When the (102) surface of ZnSnAs2 (P-42c) is calculated with r2SCAN+rVV10 (remark: may be polar), the surface energy is 0.86 J m-2. When rhombohedral Sc4Ni2RhIn (R-3m, No. 166) is calculated with r2SCAN, the rigidity modulus is 43.9 GPa, the Young's modulus of elasticity is 116 GPa, the negative ratio of transverse to axial strain is 0.32, the mass density is 6.07 g cm⁻³, the bulk modulus of elasticity is 107 GPa and the universal anisotropy index A^U is 0.11. When orthorhombic YNi5Ga7 (Imm2, No. 44) is calculated with r2SCAN, the magnetic moment per atom is 0.00 μ_B/atom. We ran r2SCAN on orthorhombic Na2ZnF5 (Immm, No. 71) and found that its size of the Zn NMR quadrupolar coupling CQ is 3.97 MHz and its maximum zinc nuclear quadrupole resonance (NQR) frequency is 1.16 MHz. We ran r2SCAN with HSE06 band edges on interstitial hydrogen in monoclinic AlVO4 (aluminum vanadate) (C2/m, No. 12) and found that its number of unpaired electrons in the +1 charge state is 0.00 and its number of unpaired electrons in the 0 charge state is 1. We ran r2SCAN+rVV10 on a film of Ta2C(01-11) [P-3m1] on BiCuS2(001) [Pnma] (remark: this method failed a lab check: work of separation) and found that its work per unit area to separate the interface into two free surfaces is 2.44 J m-2. When monoclinic AuSn2As3 (Cc, No. 9) is calculated with HSE06+SOC, the S (undoped, 300 K) is -12 uV/K, the S (undoped, 600 K) is -35 uV/K and the S (undoped, 900 K) is -47 uV/K. We ran r2SCAN+rVV10 on monoclinic CaBi2 (C2/m, No. 12) and found that its magnetic moment per atom is 0.00 μ_B/atom. We ran r2SCAN on Ba2NpVO6 (Fm-3m) and found that its electron DOS effective mass is 6.6 mₑ, its CB effective density of states at 300 K is 4.2e+20 per cm³, its ΔE to next CB (same spin) is 0.00 eV, its ΔE from CBM to opposite-spin CBM is 0.22 eV, its effective mass of a hole (m*h) is 5.6 mₑ and its hole DOS effective mass is 6.4 mₑ. We ran r2SCAN on Sr4Au (Pm-3m) and found that its C11 is 37.0 GPa, its C12 is 10.5 GPa and its C44 is 9.4 GPa. We ran r2SCAN+rVV10 on amorphous Ge30Ga7Te63 (remark: a learned potential made the glass) and found that its ρ is 5.405 g cm⁻³, its Young's modulus of elasticity is 24.026 GPa, its mean coordination is 2.830, its bond length averaged over all bonds is 2.676 Å and its formation energy per atom is -0.009 eV per atom. When a film of In(001) [I4/mmm] on KCl(100) [Fm-3m] is calculated with r2SCAN+rVV10, the shortest interatomic distance across the interface is 3.02 Å and the interface dipole is 0.745 eV. We ran PET-OMat-S (machine-learned potential) on rhombohedral CsAcSeTe (R3m, No. 160) (-0.8% uniaxial strain along [0001]) and found that its energy relative to the unstrained structure is 0.248 meV per atom and its σ_uniaxial (tensile > 0) is -0.241 GPa. We ran HSE06+SOC on electrons as charge carriers in hexagonal AuAlS2 (P63/mmc, No. 194) and found that its S (900 K, doping 1e+18 cm⁻³) is -579 uV/K, its S (900 K, doping 1e+19 cm⁻³) is -381 uV/K, its S (900 K, doping 1e+20 cm⁻³) is -194 uV/K and its S (900 K, doping 1e+21 cm⁻³) is -60 uV/K. When electrons as charge carriers in orthorhombic CaSn2O3 (Pnma, No. 62) is calculated with HSE06+SOC, the peak τ-scaled power factor σS²/τ at 300 K is 3.9 ×10¹⁰ W/(m K² s), the peak τ-scaled power factor σS²/τ at 600 K is 10 ×10¹⁰ W/(m K² s) and the peak τ-scaled power factor σS²/τ at 900 K is 17 ×10¹⁰ W/(m K² s). When Ac6UO12 (R-3) is calculated with r2SCAN shifted to the HSE06 gap, the refractive index extrapolated to infinite wavelength is 1.95, the optical permittivity ε_opt is 3.80, the real refractive index (589 nm) is 1.99, the long-wavelength birefringence is 0.033, the double refraction for 589 nm light is 0.035 and the Abbe number (νd) is 37. We ran r2SCAN on triclinic V9S8 (P1, No. 1) and found that its √⟨u²⟩ per Cartesian component for V at 298 K is 0.073 Å and its √⟨u²⟩ per Cartesian component for S at 298 K is 0.077 Å. When orthorhombic Ca3Ru2Zn9 (Immm, No. 71) is calculated with r2SCAN, the L* (CIELAB colour) is 82, the a* is 1, the b* coordinate in CIELAB colour space is 0.00 and the chroma C* is 1. We ran r2SCAN+rVV10 with HSE06 band edges on chlorine at the oxygen position in monoclinic C8H8O2 (P21/c, No. 14) (site 4e at 0.11 0.05 0.87, in equilibrium with the phases into which the crystal would decompose) (remark: further charges may be stable) and found that its formation energy with the Fermi level at midgap is 1.61 eV. We ran r2SCAN+rVV10 with HSE06 band edges on tellurium at the antimony position in monoclinic SbAs3Se6 (P21/m, No. 11) and found that its ZPL position for hole capture by a center of charge 0 is 0.67 eV, its E_rel (h⁺ capture at q = 0) is 0.51 eV, its average phonon energy for hole capture in charge state 0 is 9 meV, its Huang–Rhys factor (lower bound) for hole capture in the 0 charge state is 55.1 and its classical nonradiative hole-trapping barrier (defect charge 0 before capture) is 0.01 eV. We ran r2SCAN+SOC on CdB2O2(OH)4 (C2/c) and found that its spin splitting of the valence band is 0.00 meV, its spin-splitting coefficient αVB is 0.00 eV Å, its magnitude of the conduction-band spin splitting is 0.00 meV and its k-linear conduction-band spin-splitting coefficient is 0.00 eV Å. We ran r2SCAN on orthorhombic HfRu6Ga5 (Cmmm, No. 65) and found that its calculated band gap with SOC is 0.00 eV. We ran r2SCAN+rVV10 on KAgCdS2 (P2/c) and found that its enthalpy of formation is -0.79 eV per atom. When Se on Zn's site in HgZn2Se3 (Cc) (site 4a at 0.0 0.42 0.0) is calculated with HSE06, the (2+/+) double donor level above the valence band is 0.21 eV, the (2+/+) double donor level below the conduction band is 1.23 eV, the (+/0) donor level above the valence band is 0.51 eV and the (+/0) donor level below the conduction band is 0.93 eV. We ran HSE06 on KAlSeTe (P2221) and found that its enthalpy of formation is -1.07 eV per atom. We ran r2SCAN+SOC on holes in TbH2Br (R-3m) and found that its S (900 K, doping 1e+18 cm⁻³) is 520 uV/K, its S (900 K, doping 1e+19 cm⁻³) is 322 uV/K and its S (900 K, doping 1e+20 cm⁻³) is 129 uV/K. We ran LDA on tetragonal Mg4Pt3Hg (P4/mmm, No. 123) and found that its density of electronic states g(E) within roughly 0.2 eV on either side of the Fermi level is 0.297 states/eV per atom. When orthorhombic Sr2Cu3O5 (Cmmm, No. 65) is calculated with r2SCAN shifted to the HSE06 gap, the direct-transition absorption onset at α = 1 × 10⁴ cm⁻¹ is 3.11 eV, the calculated onset–gap separation (E_onset − E_gap) is 0.48 eV, the direct-transition absorption onset at α = 10 × 10⁴ cm⁻¹ is 3.12 eV, the linear absorption coefficient (direct transitions, 589 nm) is 0.00 per μm and the ideal solar cell efficiency η (thickness L = 0.5 μm, direct absorption) is 2.8 %. When cubic MgTiF6 (magnesium hexafluorotitanate) (Fm-3m, No. 225) is calculated with SOGGA, the εs is 6.1. When trigonal GaAl3N2Sb2 (P3m1, No. 156) is calculated with r2SCAN+SOC, the density of electronic states g(E) within roughly 0.2 eV on either side of the Fermi level is 0.211 states/eV per atom. We ran r2SCAN+rVV10 on Rb2NpCl8 (P-1) and found that its energy above the convex hull is 29 meV per atom, its crystal binding energy relative to isolated atoms is 3.47 eV per atom, its mass density is 3.35 g cm⁻³ and its formation enthalpy with spin-orbit coupling is -1.918 eV per atom. We ran r2SCAN on monoclinic La3Al2Ge4 (C2/m, No. 12) and found that its average Bader volume of La is 24.0 Å³, its average Bader volume of Al is 14.6 Å³ and its average Bader volume of Ge is 28.3 Å³.